{"compound": "VCoPd", "space_group": "I4mm", "method": "r²SCAN", "total spin moment [μB per formula unit]": 0.55}
{"compound": "Mn₂CuAl", "space_group": "P4mm", "method": "r²SCAN", "net moment [μB/formula unit]": 0.50}
{"compound": "RbBi₃S₅", "space_group": "Pnma", "method": "r2SCAN+rVV10", "net moment [μB per formula unit]": 0.00}
{"compound": "Sr₃Ga₄", "space_group": "Immm", "method": "r²SCAN", "net magnetic moment [μB per formula unit]": 0.00}
{"compound": "Ru₂SiO₇", "space_group": "C2/c", "method": "r2SCAN+rVV10", "net moment per formula unit [μB]": 0.00}
{"compound": "KTlCl2", "space_group": "I4/mmm", "method": "r2SCAN+rVV10", "magnetic moment [μB per formula unit]": 0.00}
{"compound": "Pd₅InP", "space_group": "P4/mmm", "method": "r²SCAN", "total spin moment [μB/formula unit]": 0.00}
{"compound": "PrBr3", "space_group": "Cmcm", "method": "HSE06+D3(BJ)", "remark": "another spin order may be lower", "net moment [μB/formula unit]": 2.0}
{"compound": "Mn₁₂F₂₃", "space_group": "Pmm2", "method": "r2SCAN+U+rVV10", "remark": "the magnetic order is undecided", "net magnetic moment [μB per formula unit]": 0.00}
{"compound": "Li4Ni3Mn(PO4)4", "space_group": "Pm", "method": "r2SCAN+U", "total magnetic moment [μB per formula unit]": 3.00}
{"compound": "NaAu₃MnTe₄", "space_group": "P-43m", "method": "r2SCAN+SOC", "remark": "another spin order may be lower", "total spin moment [μB/formula unit]": 3.41}
{"compound": "K₂ZnAs₂", "space_group": "C2/c", "method": "HSEsol", "total magnetic moment [μB per formula unit]": 0.00}
{"compound": "CaCd2Al", "space_group": "Cmcm", "method": "r²SCAN", "total spin moment per formula unit [μB]": 0.00}
{"compound": "Rb₂LiCuCl₆", "space_group": "Fm-3m", "method": "r²SCAN", "net magnetic moment [μB/formula unit]": 0.00}
{"compound": "ZnSnPo₂", "space_group": "P3m1", "method": "r2SCAN+rVV10", "net moment [μB per formula unit]": 0.00}
{"compound": "KCdSb", "space_group": "P2₁3", "method": "r²SCAN", "magnetic moment per formula unit [μB]": 0.00}
{"compound": "YPd₂Ga₃", "space_group": "P6/mmm", "method": "r²SCAN", "total magnetic moment [μB per formula unit]": 0.00}
{"compound": "YSbSe₃", "space_group": "P2₁/m", "method": "r2SCAN+D4", "total magnetic moment [μB per formula unit]": 0.00}
{"compound": "Ti₆MoCu", "space_group": "I4/mmm", "method": "r²SCAN", "magnetic moment [μB per formula unit]": 0.00}
{"compound": "RuCuGa₂", "space_group": "P4/mmm", "method": "r²SCAN", "magnetic moment [μB per formula unit]": 0.00}
{"compound": "InSi", "space_group": "F-43m", "method": "r²SCAN", "total spin moment [μB per formula unit]": 0.00}
{"compound": "ThIrSi", "space_group": "P6₃/mmc", "method": "r²SCAN", "net magnetic moment per formula unit [μB]": 0.00}
{"compound": "Ca(BH₄)₂", "space_group": "I-42d", "method": "HSE", "net moment [μB/formula unit]": 0.00}
{"compound": "BiCrF₆", "space_group": "R-3", "method": "HSE", "total spin moment per formula unit [μB]": 3.00}